[PBEsol] ZrNiP (#194): resistivity ρ at 300 K = 37.1 micro-ohm cm
[r2SCAN] δ-tantalum nitride (#225): formation energy per atom = -0.96 eV/atom [expt.: TaN (hexagonal): formation enthalpy = -252.5 kJ/mol]